Calculated properties

formula	space group	system	method	remark	result
La6Ir3Cu	P21/m	-	DFT (r2SCAN)	-	5d-projected local density of states at the Fermi level per eV per lanthanum atom 0.67; 4f-projected local density of states at the Fermi level per eV per lanthanum atom 0.064; 5d-projected local density of states at the Fermi level per eV per iridium atom 0.10; 3d-projected local density of states at the Fermi level per eV per copper atom 0.051
Y3CuSnS7	P63	calculated at 300 K	DFT (r2SCAN)	-	frequency ω at which the normalized cumulative κ_L reaches 50% 38 cm-1; frequency ω at which the normalized cumulative κ_L reaches 90% 111 cm-1
rhombohedral NaLuS2(10-14) with a spinel Mg2GeO4(110) overlayer	-	-	r2SCAN+rVV10	-	separation work 1.29 J/m^2; shortest nearest-neighbour distance across the interface 1.97 Å; interface dipole -0.617 eV
zinc diazide (Zn(N3)2)	P21/c	P substituting for N, Wyck. 4e, frac. coords [0.41, 0.57, 0.82]	r2SCAN+rVV10 with HSE06 band edges	-	zero-phonon line for hole capture in charge state -1 2.67 eV; Franck-Condon shift d_FC for capture of a hole by a center of charge -1 1.12 eV; mean phonon energy ħω for hole capture at q = -1 77 meV; classical hole capture barrier (q = -1) 0.54 eV; photoluminescence peak energy for radiative recombination of a valence-band hole with the defect in charge state -1 1.55 eV; 300 K emission peak width (FWHM) for capture of a VBM hole by the -1 charge state 0.73 eV
La2MgS4	I-42d	-	DFT (r2SCAN)	-	electron effective mass for density of states calculations 1.5 m_0; conduction band effective density of states N_c at room temperature 4.6e+19 cm^-3; ΔE to next CB 0.10 eV; hole eff. mass 1.0 m_0; hole DOS mass m_dh 3.1 m_0; VB effective density of states at room temperature 1.4e+20 cm^-3
Sc3NSe	Cmcm	-	DFT (r2SCAN)	-	Sc–N nearest-neighbor distance 2.21 Å; Sc–Se nearest-neighbor distance 2.75 Å
melt-quenched amorphous ZrO2	-	O vacancy	hybrid DFT (HSE06)	this method missed its lab check; a learned potential made the glass; only 3 of 12 sites gave a value	standard deviation over sites of the vertical charge transition level above the VBM, charge +2 to +1 0.10 eV
EuBi2O4Br	P4/mmm	-	DFT (r2SCAN)	-	formation energy relative to the convex hull 0.0 meV per atom; cohesive energy 4.39 eV/atom; theoretical density 8.33 g/cm3; formation energy with SOC -1.857 eV/atom
RbOsCl2F6	Pmmn	-	r2SCAN+rVV10	-	mean atomic volume 19.5 A^3/atom
V4Au2C3	C2/m	-	DFT (r2SCAN)	-	bulk elastic modulus 207 GPa
iron-cobalt-zirconium-boron glass (82 at.% Fe, 6 at.% Co, 6 at.% Zr and 6 at.% B)	-	-	DFT (r2SCAN)	a learned potential made the glass	harmonic phonon specific heat at 500 K 0.433 J g⁻¹ K⁻¹; harmonic phonon specific heat at 600 K 0.438 J g⁻¹ K⁻¹
NiCrTe4	C2/m	-	r2SCAN+rVV10	-	mean atomic volume 24.8 A^3/atom
BiGaO3	Cmc21	(130) surface	DFT (r2SCAN)	-	specific surface energy 0.69 J/m^2
Ca2AgScTe4	P2/m	valence-band holes	HSE06 with spin–orbit coupling	-	thermopower S with 1e+18 carriers/cm³ at 600 K 524 μV/K; thermopower S with 1e+19 carriers/cm³ at 600 K 330 μV/K; thermopower S with 1e+20 carriers/cm³ at 600 K 157 μV/K; thermopower S with 1e+21 carriers/cm³ at 600 K 63 μV/K
MgHfRhIr(1 1 0) surface	F-43m	terminated by MgHfRhIr over MgHfRhIr	DFT (r2SCAN)	-	direction-averaged surface stress (tensile positive) 2.8 N/m
Ce2Pd4In5	P21/m	-	DFT (r2SCAN)	-	mean atomic volume 21.3 A^3/atom